DFT results

Crystal, Symmetry, Functional, Reflectance (450 nm) [%], Reflectance (550 nm) [%], Reflectance (633 nm) [%], Reflectance (650 nm) [%]
YRh3H6, R32, r²SCAN, 26, 49, 49, 49
Pr3NiGa10, Pmmm, r²SCAN, 52, 55, 57, 56
Y4Co3Ga16, P4/mmm, r²SCAN, 58, 58, 58, 58
Mo2Rh, I4/mmm, r²SCAN, 62, 65, 66, 66
LaPt2In2, I4/mmm, r²SCAN, 45, 36, 50, 52
LaY2Ir2PtZn3, Amm2, r²SCAN, 52, 53, 60, 61
Zr2FeRh, P4/mmm, r²SCAN, 48, 49, 52, 53
Ba3Pd3Ge, Cmcm, r²SCAN, 42, 43, 45, 47
Ta2Nb5Ru, Pbam, r²SCAN, 56, 60, 60, 61
TiRhIrCu, Pmmm, r²SCAN, 67, 66, 62, 62
TaNb4Al, C2/m, r²SCAN, 54, 60, 64, 64
Mg4NiRh3, R-3m, r²SCAN, 56, 60, 61, 62
Y2ScTe3, Immm, r2SCAN+rVV10, 17, 15, 45, 49
BaPdAuGa2, P4/nmm, r²SCAN, 59, 67, 72, 71
Ni6RhZn, Fmmm, r²SCAN, 64, 66, 69, 69
Mg2NiIn3, Cmcm, r²SCAN, 70, 66, 65, 64